Simulation summary

CuMg₂O₈V₂ in P2₁/c
functional: r2SCAN+U with independent particles and r2SCAN+U's gap
variation of the optical absorption onset with polarisation: 0.35 eV
ε∞ (IPA): 4.84
α at λ = 589 nm: 0.00 per μm
photovoltaic efficiency limit for an absorber thickness of 50 nm: 3.3 %